{"compound": "La2NCl", "space_group": "R-3m", "method": "r2SCAN", "unit cell volume (hexagonal axes, 12 atoms) [Å³]": 264.2}
{"compound": "CoAg3Cu4", "space_group": "P2/m", "method": "SevenNet-0 (machine-learned potential)", "unit-cell volume [Å³]": 114.0, "number of formula units Z": 1}